Simulation summary

Within OFR2, Cd1 Mg2 S5 Zn2 (space group I-4m2) is found to have a unit cell volume of 430.0 Å³ and a number of formula units Z of 2.

Within r²SCAN, Y8TcSi7O28 (space group P1) is found to have a unit cell volume of 576.8 Å³, a number of formula units Z of 1 and a volume per atom of 13.11 Å³.

Mg5 S4 Se1 (space group R3m) was studied in HSE03, where its unit cell volume (hexagonal axes, 30 atoms) equals 703.1 Å³.

Within r2SCAN+rVV10, Be1 Hg1 Se2 (space group I-42d) is found to have a unit cell volume of 352.6 Å³ and a number of formula units Z of 4.

Within PBE+D3(BJ), Nb1 Se2 (space group P6_3/mmc) is found to have a unit cell volume of 127.7 Å³, a number of formula units Z of 2 and a volume per atom of 21.28 Å³.

Ca26 Cu1 S27 (space group I4/mmm) was studied in r²SCAN, where its unit cell volume equals 2468 Å³ and its number of atoms in the cell equals 108.

Within SevenNet-l3i5 (machine-learned potential), Cu1 O6 Sn2 Zn1 (space group R3) is found to have a unit cell volume (hexagonal axes) of 354.5 Å³ and a number of formula units Z of 3.

Cu3 Ga1 Li1 Ni3 (space group Amm2) was studied in MACE-MPA-0 (machine-learned potential), where its unit cell volume (16 atoms) equals 187.6 Å³ and its volume per atom equals 11.72 Å³.